Simulation summary

According to r2SCAN, Na3Cu3P2Se2S6 (P1, no. 1) has a volume of the conventional unit cell (16 atoms) of 334.8 Å³. At the PET-OMat-S (machine-learned potential) level, LuTbTe2 (R-3m, no. 166) shows a volume of the conventional unit cell (hexagonal axes, Z = 3) of 342.3 Å³ and a volume per atom of 28.53 Å³. At the PBEsol level, UMn4P2 (P42/mnm) shows a volume of the conventional unit cell (14 atoms) of 173.4 Å³. At the PET-OMAD-S (machine-learned potential) level, ordered Hf0.8Zr0.2N (I4/m, no. 87) shows a volume of the conventional unit cell (20 atoms) of 229.0 Å³. According to HSE06, WMoIrCu (Pmmm, no. 47) has a volume of the conventional unit cell of 56.71 Å³ and a number of atoms in the cell of 4. At the r2SCAN level, La3Pd2Ge2 (Immm, no. 71) shows a volume of the conventional unit cell of 357.0 Å³, a number of formula units Z of 2 and a volume per atom of 25.50 Å³. At the BLYP+D3 level, Rb2Cs2OBr2 (I4/mmm) shows a volume of the conventional unit cell (14 atoms) of 588.2 Å³. At the r2SCAN level, EuPo (Fm-3m, no. 225) shows a volume of the conventional unit cell of 304.8 Å³, a number of formula units Z of 4 and a volume per atom of 38.10 Å³. At the r2SCAN level, InGa6P3Sb4 (R3m, no. 160) shows a volume of the conventional unit cell (hexagonal axes, Z = 3) of 1087 Å³. At the PET-MAD-S 1.6 (machine-learned potential) level, TaSi2 (Cmcm) shows a volume of the conventional unit cell of 176.0 Å³ and a number of atoms in the cell of 12. According to PBE, Ta5Cu3Si4 (Cm, no. 8) has a volume of the conventional unit cell (24 atoms) of 364.3 Å³. At the MACE-MPA-0 (machine-learned potential) level, ordered Si0.25Ge0.75 (P-4m2, no. 115) shows a volume of the conventional unit cell of 89.76 Å³, a number of atoms in the cell of 4 and a volume per atom of 22.44 Å³. At the AM05 level, SrLaPd2Sb2 (P-3m1) shows a volume of the conventional unit cell of 153.9 Å³ and a number of atoms in the cell of 6. According to PBEsol, B5Al3PSb7 (Pmm2, no. 25) has a volume of the conventional unit cell of 333.8 Å³, a number of formula units Z of 1 and a volume per atom of 20.86 Å³. According to PBEsol, Hf3Al2 (P42/mnm, no. 136) has a volume of the conventional unit cell of 384.0 Å³, a number of formula units Z of 4 and a volume per atom of 19.20 Å³. According to LAK, ScRhPtZn (F-43m, no. 216) has a volume of the conventional unit cell (16 atoms) of 255.1 Å³.